At the r²SCAN+rVV10 level, KCdScCl6 [P-31c] shows a NN Sc–Cl separation of 2.50 angstrom, a NN Cd–Cl separation of 2.63 angstrom and a NN K–Cl separation of 3.08 angstrom.
At the r²SCAN+rVV10 with HSE06 band edges level, the tetragonal CoGa₃(100)/orthorhombic barium titanate (100) interface (remark: this method failed a lab check: a barrier's change between two metals on one substrate) shows an n-type barrier height of 0.268 eV and a p-type barrier height of 3.25 eV.
According to r²SCAN+rVV10, a tetragonal titanium trialuminide (101)/trigonal calcium magnesium nitride (0001) junction has a smallest cross-interface atomic separation of 1.90 angstrom and an interface dipole barrier of 2.06 eV.
According to r²SCAN with HSE06's opening, the amorphous-SiO₂/mostly crystalline HfO₂ interface with an oxide layer of Y and Rb in a 75:25 ratio (remark: a learned potential made the glass) has a calculated bandgap (slab calculation) of 4.774 eV.
According to GGA-PBEsol, La₂PdAs₂ [P6₃/mmc] (under an applied pressure of 0.5 GPa) has a V/N of 24.4 Å^3/atom.
According to r²SCAN, MgHfIrCu [F4̄3m] has a CIE 1976 lightness of 69, a color coordinate a* of 3, a yellowness (b*) of 1 and a CIELAB chroma of 3.
At the r²SCAN level, Ag6Au5Ga [Immm] shows an average QTAIM atomic volume of Ag of 16.1 Å^3, an average QTAIM atomic volume of Au of 19.3 Å^3 and an average QTAIM atomic volume of Ga of 14.3 Å^3.
At the r²SCAN+rVV10 shifted to the HSE06 gap level, TlPbInCl₆ [P312] shows an ordinary refractive index at 589 nm of 1.96 and a refractive index for 589 nm light polarised parallel to the c-axis of 1.91.
At the r²SCAN+rVV10 level, amorphous Sb11Se89 shows a gravimetric density of 4.496 g/cc, an E of 13.570 GPa and an average nearest-neighbor bond length of 2.456 angstrom.
At the HSE level, the point defect Cl_S in PbFCl-type NdSF (remark: further charges may be stable; 4f levels left out) shows a (+/0) CTL above the VBM of 2.13 eV and a (+/0) CTL below the CBM of 0.02 eV.
At the r²SCAN level, Nb15Ru [Pm-3m] shows a Tc with μ* = 0.10 of 13 K and a Tc with μ* = 0.16 of 8.7 K.
At the r²SCAN+D3(BJ) level, C5H4N2O2 [P21/m] (at 3 GPa) (remark: without LO-TO splitting) shows a highest phonon wavenumber at q = 0 (without LO–TO splitting) of 3317 cm^-1.
At the r²SCAN+rVV10 level, a silica(100) (P4₁2₁2)/orthorhombic tin monosulfide (100) junction shows a smallest cross-interface atomic separation of 2.02 angstrom.
At the SevenNet-l3i5+D3(BJ) (machine-learned potential) level, BiSF [P63mc] shows a V/N of 21.3 Å^3/atom.
At the r²SCAN level, CaLaGa₂ [P4/mmm] shows a La 5d electron count per atom (filled states) of 2.2, a centre of gravity of the occupied La 5d states with respect to the Fermi energy of -1.96 eV, a La 4f electron count per atom (filled states) of 0.2, a centre of gravity of the occupied La 4f states with respect to the Fermi energy of -1.03 eV, a Ga 4s electron count per atom (filled states) of 1.4 and a centre of gravity of the occupied Ga 4s states with respect to the Fermi energy of -5.89 eV.
At the r²SCAN level, Cs4CaCd3F12 [Im-3m] shows a NN Cd–F separation of 2.23 angstrom, a NN Ca–F separation of 2.25 angstrom and a NN Cs–F separation of 3.17 angstrom.
According to r²SCAN+U+rVV10, CoPdBr₄ [C2/c] has a valence-band density-of-states effective mass of 7.1 m_0, a hole effective density of states (Nv) at room temperature of 4.7e+20 cm⁻³ and an energy separation to the next valence band of the same spin of 0.01 eV.
At the r²SCAN level, Bi(CO3)F [P-62m] shows a NN C–O separation of 1.28 angstrom and a NN Bi–F separation of 2.30 angstrom.
At the r²SCAN level, the 119Sn Mössbauer spectrum of La₃Co₄Sn₁₃ [Pm3̄n] shows an average Mössbauer isomer shift (IS) referenced to CaSnO₃ or SnO₂ of 2.19 mm/s.
According to r²SCAN+rVV10, YCuTe₂ [P4̄2₁m] has an electric field gradient Vzz at Te of 16.3 ×10²¹ V/m² and an asymmetry parameter η of the Te EFG tensor of 0.85.
According to r²SCAN+rVV10, P6/mmm YSi2(11-20) on Fm-3m Pt(110) has a work per unit area to separate the interface into two free surfaces of 4.48 J/m^2, a smallest cross-interface atomic separation of 2.29 angstrom and a V_CPD of -1.62 eV.
At the TPSS level, Mg₂Cd₅S₅Se₂ [Cm] shows a strong optical absorption onset E_onset at 10 μm⁻¹ of 3.003 eV, an optical reflectivity at a wavelength of 589 nm of 19.79 %, a RI at 589 nm of 2.582, an Im(ñ) at 589 nm of 0.213, a RI at 193 nm of 2.090 and an Im(ñ) at 193 nm of 1.528.
According to r²SCAN, BaCuZn [C2/m] has a width of the hyperbolic region of 0.00 eV and a ⟨ε2^inter⟩ (800–2500 nm) of 36.
According to r²SCAN+U, Cs₃Mn₄P₁₂O₃₆ [Cm] has a Cs 5p electron count per atom (filled states) of 6.0, a band center ε_5p − E_VBM of occupied Cs states of -7.27 eV, a Mn 3d electron count per atom (filled states) of 5.1, a band center ε_3d − E_VBM of occupied Mn states of -2.50 eV, a P 3p electron count per atom (filled states) of 1.0 and a band center ε_3p − E_VBM of occupied P states of -6.80 eV.